{"compound": "SrCrTcO6", "space_group": "No. 149", "method": "r2SCAN", "E_hull [meV/atom]": 93, "E_coh per atom [eV/atom]": 5.35, "electronic DOS g(EF) [per eV per atom]": 0.09, "unrenormalized Sommerfeld coefficient γ0 [mJ/(mol K²)]": 1.80, "density [g/cm³]": 4.64}
{"compound": "La5AuGa4Al15", "space_group": "No. 107", "method": "r2SCAN", "E_hull [meV/atom]": 2, "E_coh per atom [eV/atom]": 4.05, "electronic DOS g(EF) [per eV per atom]": 0.54, "unrenormalized Sommerfeld coefficient γ0 [mJ/(mol K²)]": 31.5, "density [g/cm³]": 5.05, "formation energy per atom including spin-orbit coupling [eV/atom]": -0.524}
{"compound": "Nb2Rh9Ga", "space_group": "No. 123", "method": "r2SCAN", "E_hull [meV/atom]": 8, "E_coh per atom [eV/atom]": 5.89, "electronic DOS g(EF) [per eV per atom]": 0.64, "unrenormalized Sommerfeld coefficient γ0 [mJ/(mol K²)]": 18.0, "density [g/cm³]": 11.47}
{"compound": "Y2Mg2Ni15", "space_group": "No. 166", "method": "r2SCAN", "E_hull [meV/atom]": 50, "E_coh per atom [eV/atom]": 4.48, "electronic DOS g(EF) [per eV per atom]": 0.83, "unrenormalized Sommerfeld coefficient γ0 [mJ/(mol K²)]": 37.0, "density [g/cm³]": 7.58}
{"compound": "Zr2Ag2Zn15", "space_group": "R-3m", "method": "r2SCAN", "E_hull [meV/atom]": 8, "E_coh per atom [eV/atom]": 2.24, "electronic DOS g(EF) [per eV per atom]": 0.27, "unrenormalized Sommerfeld coefficient γ0 [mJ/(mol K²)]": 12.2, "density [g/cm³]": 8.02}
{"compound": "Hf3PtAu2Zn3", "space_group": "P-62m", "method": "r2SCAN", "E_hull [meV/atom]": 40, "E_coh per atom [eV/atom]": 4.58, "electronic DOS g(EF) [per eV per atom]": 0.57, "unrenormalized Sommerfeld coefficient γ0 [mJ/(mol K²)]": 11.97, "density [g/cm³]": 13.84, "formation energy per atom including spin-orbit coupling [eV/atom]": -0.605}
{"compound": "Hf2FeCu3Al2", "space_group": "No. 156", "method": "r2SCAN", "E_hull [meV/atom]": 90, "E_coh per atom [eV/atom]": 4.81, "electronic DOS g(EF) [per eV per atom]": 0.44, "unrenormalized Sommerfeld coefficient γ0 [mJ/(mol K²)]": 8.24, "density [g/cm³]": 9.10, "formation energy per atom including spin-orbit coupling [eV/atom]": -0.281}
{"compound": "La5IrS4", "space_group": "I4/mmm", "method": "r2SCAN+rVV10", "E_hull [meV/atom]": 20, "E_coh per atom [eV/atom]": 6.21, "electronic DOS g(EF) [per eV per atom]": 0.62, "unrenormalized Sommerfeld coefficient γ0 [mJ/(mol K²)]": 14.6, "density [g/cm³]": 6.60, "formation energy per atom including spin-orbit coupling [eV/atom]": -2.094}